DFT-r2SCAN run on TbPdTl (space group P-62m, #189) (remark: 4f levels left out) finished: energy above hull = 0.0 meV/atom, states at Fermi level = 0.77 per eV per atom, unenhanced Sommerfeld coefficient = 5.43 mJ/(mol K²), density = 11.74 g/cm³, formation energy with spin-orbit coupling = -0.764 eV/atom
DFT-r2SCAN run on CoCu2Al3 (space group P4/mmm) finished: energy above hull = 3 meV/atom, cohesive energy = 4.23 eV/atom, states at Fermi level = 0.17 per eV per atom, unenhanced Sommerfeld coefficient = 2.40 mJ/(mol K²), density = 5.96 g/cm³
DFT-r2SCAN run on Hf3NiAl3Si2 (space group P-62m, #189) finished: energy above hull = 50 meV/atom, cohesive energy = 5.54 eV/atom, states at Fermi level = 0.50 per eV per atom, unenhanced Sommerfeld coefficient = 10.53 mJ/(mol K²), density = 8.46 g/cm³, formation energy with spin-orbit coupling = -0.669 eV/atom
DFT-r2SCAN run on CrNi12Sb3 (space group P4/mmm) finished: energy above hull = 37 meV/atom, cohesive energy = 4.24 eV/atom, states at Fermi level = 0.70 per eV per atom, unenhanced Sommerfeld coefficient = 26.4 mJ/(mol K²), density = 9.55 g/cm³, formation energy with spin-orbit coupling = -0.056 eV/atom
DFT-r2SCAN run on Cr8ZnAl3 (space group P4/mmm, #123) finished: energy above hull = 39 meV/atom, cohesive energy = 3.45 eV/atom, states at Fermi level = 0.13 per eV per atom, unenhanced Sommerfeld coefficient = 3.6 mJ/(mol K²), density = 5.79 g/cm³
DFT-r2SCAN run on LaOTeS2 (space group P4/nmm) finished: energy above hull = 30 meV/atom, cohesive energy = 4.71 eV/atom, states at Fermi level = 0.15 per eV per atom, unenhanced Sommerfeld coefficient = 1.80 mJ/(mol K²), density = 5.26 g/cm³, formation energy with spin-orbit coupling = -1.716 eV/atom
r²SCAN+rVV10, quasi-harmonic to first order, at constant pressure, with the electrons' part, if any run on Sc2BiTe (space group Pbcm) finished: heat capacity at constant pressure at 300 K by r2SCAN = 98.4 J/(mol K)
PBEsol+DMFT run on Co3Sn2 (space group P4/mmm, #123), same cell size and shape as Co3Ga2 finished: electronic heat capacity coefficient γ = 36.060 mJ/(mol K²)
DFT-r2SCAN run on Ca2Cu7In12 (space group P-3, #147) finished: energy above hull = 73 meV/atom, cohesive energy = 3.01 eV/atom, states at Fermi level = 0.34 per eV per atom, unenhanced Sommerfeld coefficient = 16.6 mJ/(mol K²), density = 7.29 g/cm³
DFT-r2SCAN run on Sr3Zn4Al2 (space group C2/m, #12) finished: energy above hull = 19 meV/atom, cohesive energy = 2.31 eV/atom, states at Fermi level = 0.51 per eV per atom, unenhanced Sommerfeld coefficient = 10.89 mJ/(mol K²), density = 4.27 g/cm³
r²SCAN+U run on Co2P2O7 (space group P2_1/c, #14) finished: vibrational entropy (50 K) = 12 J/(mol K), vibrational entropy (100 K) = 46 J/(mol K), vibrational entropy (200 K) = 120 J/(mol K), vibrational entropy (298 K) = 185 J/(mol K), vibrational entropy (600 K) = 332 J/(mol K), vibrational entropy (1000 K) = 460 J/(mol K)
DFT-r2SCAN run on K2Cu(CO3)2 (space group Fdd2, #43) finished: isochoric heat capacity (50 K) = 52 J/(mol K), isochoric heat capacity (100 K) = 106 J/(mol K), isochoric heat capacity (200 K) = 155 J/(mol K), isochoric heat capacity (298 K) = 184 J/(mol K), isochoric heat capacity (600 K) = 232 J/(mol K), isochoric heat capacity (1000 K) = 255 J/(mol K)
PBEsol+DMFT run on ordered Hf0.5Zr0.5MoSi (space group I4mm, #107) finished: electronic heat capacity coefficient γ = 3.852 mJ/(mol K²)
DFT-r2SCAN run on Ti2Pd3Cu3 (space group R32, #155) finished: energy above hull = 47 meV/atom, cohesive energy = 4.56 eV/atom, states at Fermi level = 0.49 per eV per atom, unenhanced Sommerfeld coefficient = 9.28 mJ/(mol K²), density = 9.01 g/cm³
r²SCAN+rVV10 run on SnTeSe4 (space group P2/m, #10) finished: energy above hull = 19 meV/atom, cohesive energy = 3.01 eV/atom, states at Fermi level = 0.04 per eV per atom, unenhanced Sommerfeld coefficient = 0.60 mJ/(mol K²), density = 5.71 g/cm³, formation energy with spin-orbit coupling = -0.201 eV/atom
DFT-r2SCAN run on BaMg2V2O8 (space group I41/acd) finished: isochoric heat capacity (50 K) = 31 J/(mol K), isochoric heat capacity (100 K) = 95 J/(mol K), isochoric heat capacity (200 K) = 190 J/(mol K), isochoric heat capacity (298 K) = 238 J/(mol K), isochoric heat capacity (600 K) = 295 J/(mol K), isochoric heat capacity (1000 K) = 313 J/(mol K)
r²SCAN+rVV10 run on AgAuSn2Te4 (space group P2/m, #10) finished: energy above hull = 23 meV/atom, cohesive energy = 3.16 eV/atom, states at Fermi level = 0.32 per eV per atom, unenhanced Sommerfeld coefficient = 6.08 mJ/(mol K²), density = 8.12 g/cm³, formation energy with spin-orbit coupling = -0.159 eV/atom
DFT-r2SCAN run on Mg2Ir3Si (space group Cmmm) finished: energy above hull = 0.0 meV/atom, cohesive energy = 5.52 eV/atom, states at Fermi level = 0.18 per eV per atom, unenhanced Sommerfeld coefficient = 2.52 mJ/(mol K²), density = 13.02 g/cm³, formation energy with spin-orbit coupling = -0.583 eV/atom
DFT-r2SCAN run on ScZr2Cu (space group I4/mmm, #139) finished: energy above hull = 50 meV/atom, cohesive energy = 4.91 eV/atom, states at Fermi level = 0.99 per eV per atom, unenhanced Sommerfeld coefficient = 9.32 mJ/(mol K²), density = 5.98 g/cm³
DFT-r2SCAN run on LaNiCuGaSn (space group P4/nmm, #129) finished: energy above hull = 50 meV/atom, cohesive energy = 4.23 eV/atom, states at Fermi level = 0.59 per eV per atom, unenhanced Sommerfeld coefficient = 7.00 mJ/(mol K²), density = 7.75 g/cm³, formation energy with spin-orbit coupling = -0.517 eV/atom
DFT-r2SCAN run on Ti3Pd4In2 (space group C2/m) finished: energy above hull = 13 meV/atom, cohesive energy = 4.48 eV/atom, states at Fermi level = 0.57 per eV per atom, unenhanced Sommerfeld coefficient = 12.06 mJ/(mol K²), density = 8.94 g/cm³
r²SCAN+rVV10 run on Nb2SeS3 (space group P3m1) finished: energy above hull = 11 meV/atom, cohesive energy = 5.41 eV/atom, states at Fermi level = 0.44 per eV per atom, unenhanced Sommerfeld coefficient = 6.24 mJ/(mol K²), density = 4.94 g/cm³
DFT-r2SCAN run on TiFe22B6 (space group Fm-3m, #225) finished: energy above hull = 69 meV/atom, cohesive energy = 5.13 eV/atom, states at Fermi level = 0.49 per eV per atom, unenhanced Sommerfeld coefficient = 33.3 mJ/(mol K²), density = 7.32 g/cm³
DFT-r2SCAN run on Ba2Mg4ZnIn3 (space group P-4m2, #115) finished: energy above hull = 68 meV/atom, cohesive energy = 2.26 eV/atom, states at Fermi level = 0.64 per eV per atom, unenhanced Sommerfeld coefficient = 15.1 mJ/(mol K²), density = 4.44 g/cm³